When La₆MgGe₂Se₁₄ (space group P3, no. 143) is calculated with r2SCAN+rVV10, the principal EFG component Vzz at the Mg site is 0.18 ×10²¹ V/m², the EFG asymmetry (Mg) is 0.00, the modulus of the magnesium nuclear quadrupole coupling e²Qq/h is 0.865 MHz and the maximum magnesium nuclear quadrupole resonance (NQR) frequency is 0.259 MHz. When ScV₂Ru₃ (space group P4/mmm, no. 123) is calculated with DFT-r2SCAN, the principal EFG component Vzz at the Sc site is -0.02 ×10²¹ V/m², the principal EFG component Vzz at the V site is -0.52 ×10²¹ V/m², the EFG asymmetry (V) is 0.00, the modulus of the vanadium nuclear quadrupole coupling e²Qq/h is 0.657 MHz and the maximum vanadium nuclear quadrupole resonance (NQR) frequency is 0.141 MHz. We ran DFT-r2SCAN on Hf₃Ni₂Au₃ (space group P-62m, no. 189) and found that its principal EFG component Vzz at the Hf site is 9.28 ×10²¹ V/m², its modulus of the hafnium nuclear quadrupole coupling e²Qq/h is 756 MHz, its principal EFG component Vzz at the Ni site is 4.98 ×10²¹ V/m² and its EFG asymmetry (Ni) is 0.00. We ran r2SCAN+rVV10 on C₆H₁₄F₂MoN₂O₄ (space group C2/c, no. 15) and found that its principal EFG component Vzz at the N site is -6.21 ×10²¹ V/m², its EFG asymmetry (N) is 0.07, its modulus of the nitrogen nuclear quadrupole coupling e²Qq/h is 3.07 MHz, its maximum nitrogen nuclear quadrupole resonance (NQR) frequency is 2.36 MHz, its principal EFG component Vzz at the Mo site is -8.26 ×10²¹ V/m² and its EFG asymmetry (Mo) is 0.14. We ran DFT-r2SCAN on Y₂Zn₃Ga₄Al (space group P-4m2, no. 115) and found that its principal EFG component Vzz at the Y site is 3.64 ×10²¹ V/m², its EFG asymmetry (Y) is 0.03, its principal EFG component Vzz at the Al site is -1.39 ×10²¹ V/m², its EFG asymmetry (Al) is 0.00, its modulus of the aluminum nuclear quadrupole coupling e²Qq/h is 4.93 MHz and its maximum aluminum nuclear quadrupole resonance (NQR) frequency is 1.48 MHz. When YRuIn₄ (space group Pmma, no. 51) is calculated with DFT-r2SCAN, the principal EFG component Vzz at the Y site is -6.36 ×10²¹ V/m², the EFG asymmetry (Y) is 0.93, the principal EFG component Vzz at the Ru site is -0.79 ×10²¹ V/m², the EFG asymmetry (Ru) is 0.82, the modulus of the ruthenium nuclear quadrupole coupling e²Qq/h is 8.80 MHz and the maximum ruthenium nuclear quadrupole resonance (NQR) frequency is 2.40 MHz. We ran DFT-r2SCAN on Nb₃Mn₈Ga (space group P3m1, no. 156) and found that its principal EFG component Vzz at the Ga site is -2.98 ×10²¹ V/m², its EFG asymmetry (Ga) is 0.95, its modulus of the gallium nuclear quadrupole coupling e²Qq/h is 12.3 MHz and its maximum gallium nuclear quadrupole resonance (NQR) frequency is 7.02 MHz. When La₃NSe₃ (space group P2₁/c, no. 14) is calculated with r2SCAN+rVV10, the principal EFG component Vzz at the N site is 0.47 ×10²¹ V/m², the EFG asymmetry (N) is 0.95, the modulus of the nitrogen nuclear quadrupole coupling e²Qq/h is 0.233 MHz and the maximum nitrogen nuclear quadrupole resonance (NQR) frequency is 0.230 MHz. We ran r2SCAN+U on BaPu₂Cl₈ (space group Cm, no. 8) and found that its principal EFG component Vzz at the Ba site is 6.22 ×10²¹ V/m², its EFG asymmetry (Ba) is 0.57, its modulus of the barium nuclear quadrupole coupling e²Qq/h is 35.5 MHz and its maximum barium nuclear quadrupole resonance (NQR) frequency is 18.7 MHz. When AgBiNiF₆ (space group P-31c, no. 163) is calculated with r2SCAN+U, the principal EFG component Vzz at the Ag site is 2.96 ×10²¹ V/m², the EFG asymmetry (Ag) is 0.00, the principal EFG component Vzz at the Bi site is 20.1 ×10²¹ V/m², the EFG asymmetry (Bi) is 0.00, the modulus of the bismuth nuclear quadrupole coupling e²Qq/h is 205 MHz and the maximum bismuth nuclear quadrupole resonance (NQR) frequency is 34.2 MHz. When AcTh₂GeN₅ (space group I4/mcm, no. 140) is calculated with DFT-r2SCAN, the principal EFG component Vzz at the Ge site is -4.16 ×10²¹ V/m², the EFG asymmetry (Ge) is 0.00, the modulus of the germanium nuclear quadrupole coupling e²Qq/h is 19.7 MHz and the maximum germanium nuclear quadrupole resonance (NQR) frequency is 3.28 MHz. When Ca₂Cu₂Si (space group C2/c, no. 15) is calculated with DFT-r2SCAN, the principal EFG component Vzz at the Ca site is 1.89 ×10²¹ V/m², the EFG asymmetry (Ca) is 0.77, the modulus of the calcium nuclear quadrupole coupling e²Qq/h is 1.86 MHz, the maximum calcium nuclear quadrupole resonance (NQR) frequency is 0.374 MHz, the principal EFG component Vzz at the Cu site is 8.80 ×10²¹ V/m² and the EFG asymmetry (Cu) is 0.05. We ran r2SCAN+U on SrPu(BO₃)₂ (space group R-3, no. 148) and found that its principal EFG component Vzz at the Sr site is -4.34 ×10²¹ V/m², its EFG asymmetry (Sr) is 0.00, its modulus of the strontium nuclear quadrupole coupling e²Qq/h is 32.0 MHz, its maximum strontium nuclear quadrupole resonance (NQR) frequency is 5.34 MHz, its principal EFG component Vzz at the B site is 2.64 ×10²¹ V/m² and its EFG asymmetry (B) is 0.00. We ran DFT-r2SCAN on La2RhZn6 (space group P-3m1) and found that its principal EFG component Vzz at the La site is 0.75 ×10²¹ V/m², its EFG asymmetry (La) is 0.00, its modulus of the lanthanum nuclear quadrupole coupling e²Qq/h is 3.73 MHz, its maximum lanthanum nuclear quadrupole resonance (NQR) frequency is 0.800 MHz, its principal EFG component Vzz at the Rh site is 2.77 ×10²¹ V/m² and its EFG asymmetry (Rh) is 0.00. When Sc4GaSnN (space group Cmcm) is calculated with DFT-r2SCAN, the principal EFG component Vzz at the N site is 2.54 ×10²¹ V/m², the EFG asymmetry (N) is 0.01, the modulus of the nitrogen nuclear quadrupole coupling e²Qq/h is 1.26 MHz and the maximum nitrogen nuclear quadrupole resonance (NQR) frequency is 0.947 MHz. When CaVBr₄ (space group C2/m, no. 12) is calculated with r2SCAN+U+rVV10, the principal EFG component Vzz at the Ca site is 0.99 ×10²¹ V/m², the EFG asymmetry (Ca) is 0.81, the modulus of the calcium nuclear quadrupole coupling e²Qq/h is 0.972 MHz, the maximum calcium nuclear quadrupole resonance (NQR) frequency is 0.194 MHz, the principal EFG component Vzz at the V site is -0.81 ×10²¹ V/m² and the EFG asymmetry (V) is 0.69. When CuMg14NiO16 (space group Pmmm) is calculated with r2SCAN+U, the principal EFG component Vzz at the Cu site is 22.4 ×10²¹ V/m², the EFG asymmetry (Cu) is 0.95, the modulus of the copper nuclear quadrupole coupling e²Qq/h is 119 MHz, the maximum copper nuclear quadrupole resonance (NQR) frequency is 68.0 MHz, the principal EFG component Vzz at the Ni site is -2.53 ×10²¹ V/m² and the EFG asymmetry (Ni) is 0.92. We ran DFT-r2SCAN on LaRuCuGa₂ (space group P4/nmm, no. 129) and found that its principal EFG component Vzz at the La site is -3.92 ×10²¹ V/m², its EFG asymmetry (La) is 0.00, its modulus of the lanthanum nuclear quadrupole coupling e²Qq/h is 19.5 MHz, its maximum lanthanum nuclear quadrupole resonance (NQR) frequency is 4.18 MHz, its principal EFG component Vzz at the Ru site is 12.1 ×10²¹ V/m² and its EFG asymmetry (Ru) is 0.00. When CuHg₂TeO₆ (space group C2/m, no. 12) is calculated with r2SCAN+U, the principal EFG component Vzz at the Cu site is -13.9 ×10²¹ V/m², the EFG asymmetry (Cu) is 0.01, the modulus of the copper nuclear quadrupole coupling e²Qq/h is 74.1 MHz, the maximum copper nuclear quadrupole resonance (NQR) frequency is 37.0 MHz, the principal EFG component Vzz at the Te site is -9.53 ×10²¹ V/m² and the EFG asymmetry (Te) is 0.13. We ran DFT-r2SCAN on La2Ag3Zn4In (space group P-4m2) and found that its principal EFG component Vzz at the La site is 5.35 ×10²¹ V/m², its EFG asymmetry (La) is 0.05, its modulus of the lanthanum nuclear quadrupole coupling e²Qq/h is 26.6 MHz, its maximum lanthanum nuclear quadrupole resonance (NQR) frequency is 5.71 MHz, its principal EFG component Vzz at the In site is -9.08 ×10²¹ V/m² and its EFG asymmetry (In) is 0.00. When CaRh₂In₂ (space group P4/mbm, no. 127) is calculated with DFT-r2SCAN, the principal EFG component Vzz at the In site is -6.97 ×10²¹ V/m², the EFG asymmetry (In) is 0.59, the modulus of the indium nuclear quadrupole coupling e²Qq/h is 130 MHz and the maximum indium nuclear quadrupole resonance (NQR) frequency is 21.1 MHz. When CeNiRu₂B₂ (space group Cmmm, no. 65) is calculated with DFT-r2SCAN, the principal EFG component Vzz at the Ni site is -0.40 ×10²¹ V/m², the EFG asymmetry (Ni) is 0.65, the modulus of the nickel nuclear quadrupole coupling e²Qq/h is 1.55 MHz, the maximum nickel nuclear quadrupole resonance (NQR) frequency is 0.829 MHz, the principal EFG component Vzz at the Ru site is 6.99 ×10²¹ V/m² and the EFG asymmetry (Ru) is 0.82. When Sc₂CrGaC (space group P4/mmm, no. 123) is calculated with DFT-r2SCAN, the principal EFG component Vzz at the C site is -0.58 ×10²¹ V/m² and the EFG asymmetry (C) is 0.00. We ran DFT-r2SCAN on Mo4Ga20Te (space group I4/m) and found that its principal EFG component Vzz at the Mo site is 3.62 ×10²¹ V/m², its EFG asymmetry (Mo) is 0.62, its modulus of the molybdenum nuclear quadrupole coupling e²Qq/h is 1.92 MHz, its maximum molybdenum nuclear quadrupole resonance (NQR) frequency is 0.542 MHz, its principal EFG component Vzz at the Te site is -10.4 ×10²¹ V/m² and its EFG asymmetry (Te) is 0.00. We ran DFT-r2SCAN on ScZr₄Pt₅Sn₅ (space group R3m, no. 160) and found that its principal EFG component Vzz at the Sc site is -0.59 ×10²¹ V/m², its EFG asymmetry (Sc) is 0.00, its modulus of the scandium nuclear quadrupole coupling e²Qq/h is 3.13 MHz and its maximum scandium nuclear quadrupole resonance (NQR) frequency is 0.670 MHz. We ran DFT-r2SCAN on Ti₂CTe (space group P6₃/mmc, no. 194) and found that its principal EFG component Vzz at the Te site is 1.38 ×10²¹ V/m² and its EFG asymmetry (Te) is 0.00. When ZrAu₆Al₂ (space group P-3m1, no. 164) is calculated with DFT-r2SCAN, the principal EFG component Vzz at the Zr site is -6.12 ×10²¹ V/m², the EFG asymmetry (Zr) is 0.00, the modulus of the zirconium nuclear quadrupole coupling e²Qq/h is 26.0 MHz, the maximum zirconium nuclear quadrupole resonance (NQR) frequency is 7.81 MHz, the principal EFG component Vzz at the Al site is 1.62 ×10²¹ V/m² and the EFG asymmetry (Al) is 0.00. When CsRb₃Ag₂Sb₂ (space group Pm, no. 6) is calculated with r2SCAN+rVV10, the principal EFG component Vzz at the Cs site is -6.00 ×10²¹ V/m², the EFG asymmetry (Cs) is 0.05, the modulus of the cesium nuclear quadrupole coupling e²Qq/h is 0.497 MHz, the maximum cesium nuclear quadrupole resonance (NQR) frequency is 0.107 MHz, the principal EFG component Vzz at the Ag site is -19.2 ×10²¹ V/m² and the EFG asymmetry (Ag) is 0.06. We ran DFT-r2SCAN on La5Fe3In2 (space group I213) and found that its principal EFG component Vzz at the Fe site is -5.86 ×10²¹ V/m², its EFG asymmetry (Fe) is 0.40, its principal EFG component Vzz at the In site is 7.10 ×10²¹ V/m², its EFG asymmetry (In) is 0.22, its modulus of the indium nuclear quadrupole coupling e²Qq/h is 132 MHz and its maximum indium nuclear quadrupole resonance (NQR) frequency is 22.0 MHz. When RhSi₄As₄ (space group P1, no. 1) is calculated with DFT-r2SCAN, the principal EFG component Vzz at the Rh site is -1.93 ×10²¹ V/m² and the EFG asymmetry (Rh) is 0.95. When Li₂BeI₄ (space group I-42m, no. 121) is calculated with r2SCAN+rVV10, the principal EFG component Vzz at the Li site is 0.00 ×10²¹ V/m², the principal EFG component Vzz at the Be site is 0.023 ×10²¹ V/m², the EFG asymmetry (Be) is 0.00, the modulus of the beryllium nuclear quadrupole coupling e²Qq/h is 0.030 MHz, the maximum beryllium nuclear quadrupole resonance (NQR) frequency is 0.015 MHz and the principal EFG component Vzz at the I site is 28.4 ×10²¹ V/m². We ran DFT-r2SCAN on LaBN (space group Cmcm) and found that its principal EFG component Vzz at the La site is 11.7 ×10²¹ V/m², its EFG asymmetry (La) is 0.19, its modulus of the lanthanum nuclear quadrupole coupling e²Qq/h is 58.1 MHz, its maximum lanthanum nuclear quadrupole resonance (NQR) frequency is 12.4 MHz, its principal EFG component Vzz at the B site is -1.46 ×10²¹ V/m² and its EFG asymmetry (B) is 0.13.